First-principles data

Q: What does HSE06 give for the (110) surface of orthorhombic MgZn2Te3 (C2221) (17.7 Å slab)?
A: The average nearest-neighbor distance is 2.657 Å, the geometric slab thickness excluding atomic radii is 16.95 Å and the minimum nearest-neighbour distance is 2.540 Å.

Q: What does HSE06 give for the (100) surface of orthorhombic Mg2Cd3S3Se2 (Imm2) (6.2 Å slab)?
A: The average nearest-neighbor distance is 2.484 Å, the geometric slab thickness excluding atomic radii is 4.663 Å and the minimum nearest-neighbour distance is 2.384 Å.

Task: estimate the r2SCAN result for monoclinic InAl3Ga2N6 (Cm) (under biaxial strain of +3% in the (001) plane, other dimensions fixed).
Answer: average nearest-neighbor distance 1.952 Å, shortest bond length from In to its first coordination sphere 2.187 Å and maximum first-shell In–neighbour separation r_max 2.210 Å

Task: estimate the r2SCAN result for the (110) surface of tetragonal Mg2Y3In (P4/mmm) (8.0 Å slab).
Answer: average nearest-neighbor distance 3.217 Å, geometric slab thickness excluding atomic radii 5.485 Å and minimum nearest-neighbour distance 3.163 Å

Q: What does r2SCAN give for monoclinic CsK3Au2Sb2 (Pm) (in the CsK3Au2As2 lattice)?
A: The average nearest-neighbor distance is 3.038 Å and the mean bond length between the Sb site and its 2 nearest neighbours is 2.641 Å.

Task: estimate the r2SCAN result for hexagonal ordered Ba0.5Sr0.5As (P-6m2) (in the BaCaAs2 lattice).
Answer: average nearest-neighbor distance 2.893 Å and mean bond length between the Sr site and its 6 nearest neighbours 3.047 Å

Q: What does r2SCAN give for SnTiSe4 (P-42c) (on the lattice of SnGeSe4)?
A: The average nearest-neighbor distance is 2.425 Å and the mean bond length between the Ti site and its 4 nearest neighbours is 2.401 Å.

Q: What does r2SCAN give for CsRbTl2Hg2S4 (P2) (+1% biaxial strain in the (001) plane, other dimensions held)?
A: The average nearest-neighbor distance is 2.675 Å, the shortest bond length from Hg to its first coordination sphere is 2.340 Å and the maximum first-shell Hg–neighbour separation r_max is 2.341 Å.

Q: What does r2SCAN give for the (110) surface of cubic Ta2VFe (Fm-3m) (6.5 Å slab)?
A: The average nearest-neighbor distance is 2.598 Å, the geometric slab thickness excluding atomic radii is 4.437 Å and the minimum nearest-neighbour distance is 2.502 Å.

Q: What does r2SCAN give for tetragonal MgZnCuInS4 (I-4) (sheared by +2.25% between the [001] and [110] axes)?
A: The average nearest-neighbor distance is 2.355 Å, the shortest bond length from S to its first coordination sphere is 2.314 Å and the maximum first-shell S–neighbour separation r_max is 2.485 Å.

Task: estimate the r2SCAN result for tetragonal Tl2CdF4 (I4/mmm) (in the Tl2ZnF4 lattice).
Answer: average nearest-neighbor distance 2.262 Å and mean bond length between the Cd site and its 6 nearest neighbours 2.130 Å

Q: What does r2SCAN give for cubic BaCaTaNbO6 (F-43m) (+3% [001] uniaxial strain, lateral dimensions fixed)?
A: The average nearest-neighbor distance is 2.193 Å, the shortest bond length from Ca to its first coordination sphere is 2.864 Å and the maximum first-shell Ca–neighbour separation r_max is 2.907 Å.